{"formula": "Ba3ScIr2O9", "sg": "P63/mmc", "xc": "DFT-r2SCAN", "conventional cell volume (Z = 2) [Å³]": 413.1}
{"formula": "Ga2Se2Te", "sg": "R3m", "xc": "rVV10", "volume of the unit cell (hexagonal axes) [Å³]": 371.8, "number of formula units Z": 3}
{"formula": "orthorhombic GaAl5As3P3", "sg": "Pmm2, No. 25", "xc": "DFT (LDA)", "volume of the conventional unit cell [Å³]": 253.2, "number of formula units Z": 1, "volume per atom [Å³]": 21.10}
{"formula": "AgSn", "sg": "Pmma", "xc": "PET-OMAD-S (machine-learned potential)", "unit cell volume (Z = 2) [Å³]": 83.49}
{"formula": "LuClBr2", "sg": "C2/m", "xc": "rev-vdW-DF2", "unit cell volume (Z = 4) [Å³]": 507.8}
{"formula": "GeBiSbSe4", "sg": "I-4m2", "xc": "DFT-r2SCAN", "unit cell volume (Z = 2) [Å³]": 379.5, "volume per atom [Å³]": 27.11}
{"formula": "tetragonal SrZrAu2 intermetallic", "sg": "P4/mmm, No. 123", "xc": "MS0", "unit cell volume (Z = 1) [Å³]": 93.31}
{"formula": "rhombohedral NiCu5 intermetallic", "sg": "R32, No. 155", "xc": "r2SCAN+rVV10", "unit cell volume (hexagonal axes) [Å³]": 199.9, "number of atoms in the cell": 18}
{"formula": "rhombohedral Ir2PdSn4 intermetallic", "sg": "R-3m, No. 166", "xc": "SevenNet-l3i5 (machine-learned potential)", "cell volume (hexagonal axes) [Å³]": 445.9, "number of atoms in the cell": 21}
{"formula": "Co2Pt2Ni3", "sg": "C2/m", "xc": "DFT-PBEsol", "cell volume V [Å³]": 166.2, "number of formula units Z": 2, "volume per atom [Å³]": 11.87}
{"formula": "orthorhombic ordered Ge0.125Si0.875", "sg": "Pmm2, No. 25", "xc": "PET-OMat-S (machine-learned potential)", "volume of the conventional unit cell (8 atoms) [Å³]": 166.1}
{"formula": "monoclinic SnI2F2", "sg": "P2/c, No. 13", "xc": "r2SCAN+rVV10", "unit cell volume [Å³]": 317.2, "number of atoms in the cell": 10, "volume per atom [Å³]": 31.72}
{"formula": "Cs2PbBr4", "sg": "C2/m", "xc": "DFT-r2SCAN", "volume of the unit cell [Å³]": 565.8, "number of atoms in the cell": 14, "volume per atom [Å³]": 40.41}
{"formula": "monoclinic Mn2CoNi2 intermetallic", "sg": "C2/m, No. 12", "xc": "DFT-r2SCAN", "unit cell volume [Å³]": 117.3, "number of atoms in the cell": 10}
{"formula": "inverse Heusler Mn2FeAl", "xc": "DFT-PBEsol", "remark": "doubtful", "unit cell volume (16 atoms) [Å³]": 180.5}
{"formula": "orthorhombic WTe2 (tungsten telluride)", "sg": "Pmn21, No. 31", "xc": "r2SCAN+rVV10", "volume of the unit cell (12 atoms) [Å³]": 316.0}